According to r²SCAN+rVV10, Sr<sub>2</sub>InSbS<sub>5</sub> (#36) has a magnitude of the Sb quadrupole coupling constant of 195 MHz and a Sb NQR frequency ν<sub>NQR</sub> (highest line) of 58.3 MHz.

According to DFT-r2SCAN, SrLa<sub>5</sub>N<sub>6</sub> (#12) has a free-carrier plasma frequency of 2.18 eV, a v<sub>F</sub>,rms of 2.10 ×10⁵ m/s, a product of electrical resistivity ρ and carrier mean free path λ of 23.6 ×10⁻¹⁶ Ω m², a lowest Drude plasma frequency of 1.94 eV, a max. plasma freq. of 2.43 eV and a ρλ product along the best axis of 19.6 ×10⁻¹⁶ Ω m².

According to r²SCAN+rVV10, RbHgI<sub>3</sub> (#14) has a net magnetization of 0.0 Bohr magnetons per atom.

At the DFT-r2SCAN level, ThSiTe (#139) shows a minimum plasma energy over polarizations of 1.61 eV, an ω<sub>p</sub>,mid/ω<sub>p</sub>,max (principal values) of 1, a solar absorptivity of a planar surface of 56 %, a visible light transmittance of a film 200 nm thick of 0.00 %, a localized surface plasmon resonance quality factor −ε<sub>1</sub>/ε<sub>2</sub> at 555 nm of 0.00 and a reflectance R at λ = 555 nm of 39 %.

According to r²SCAN with HSE06 band edges, S on the Cd site in Cd<sub>3</sub>BeS<sub>4</sub> (#215) (under the most favorable growth conditions for the defect) (remark: further charges may be stable) has a ΔE<sub>f</sub>(q = -2) with the Fermi energy at the VBM of 5.64 eV.

According to DFT-r2SCAN, Mg<sub>3</sub>Pt<sub>3</sub>CuZn<sub>2</sub> (#189) has an elastic constant C<sub>11</sub> of 218 GPa, an elastic constant C<sub>12</sub> of 115 GPa, an elastic constant C<sub>13</sub> of 72.1 GPa, an elastic constant C<sub>33</sub> of 272 GPa and an elastic constant C<sub>44</sub> of 42.3 GPa.

According to DFT-r2SCAN, ordered Mg<sub>0.5</sub>Zn<sub>0.5</sub>PdAl (#164) has an unscreened Drude plasma energy of 6.86 eV, a smallest principal value of unscreened ħω_p of 5.79 eV, a first (lowest) plasmon energy of 15.55 eV, a localized surface plasmon resonance quality factor −ε<sub>1</sub>/ε<sub>2</sub> at 633 nm of 0.38, a solar absorptance α<sub>s</sub> (opaque) of 30 % and a luminous transmittance T<sub>lum</sub> for a 10 nm thin film of 23 %.

According to vdW-DF3-opt2, Cs<sub>2</sub>CaF<sub>4</sub> (#139) has a V/N of 21 Å^3/atom.